{"formula": "PrCdGa", "sg": "P-62m", "xc": "DFT (r2SCAN)", "wavelength (dip in reflectance) [nm]": 720, "reflectance (dip in reflectance) [%]": 54}
{"formula": "SrPd4In2Ga", "sg": "R-3m", "xc": "DFT (r2SCAN)", "wavelength (dip in reflectance) [nm]": 450, "reflectance (dip in reflectance) [%]": 39}
{"formula": "MnNiCuGa", "sg": "F-43m", "xc": "DFT (r2SCAN)", "wavelength (dip in reflectance) [nm]": 440, "reflectance (dip in reflectance) [%]": 41}
{"formula": "CaY4Bi5", "sg": "Immm", "xc": "r2SCAN+rVV10", "wavelength (dip in reflectance) [nm]": 520, "reflectance (dip in reflectance) [%]": 32}
{"formula": "CaNi4Sb12", "sg": "Im-3", "xc": "DFT (r2SCAN)", "wavelength (dip in reflectance) [nm]": 440, "reflectance (dip in reflectance) [%]": 56}
{"formula": "ScPt", "sg": "Pnma", "xc": "DFT (r2SCAN)", "wavelength (dip in reflectance) [nm]": 690, "reflectance (dip in reflectance) [%]": 45}
{"formula": "LaCuSiN", "sg": "P4/nmm", "xc": "DFT (r2SCAN)", "wavelength (dip in reflectance) [nm]": 500, "reflectance (dip in reflectance) [%]": 28}
{"formula": "Fe2NiRh", "sg": "Cmmm", "xc": "DFT (r2SCAN)", "wavelength (dip in reflectance) [nm]": 650, "reflectance (dip in reflectance) [%]": 57}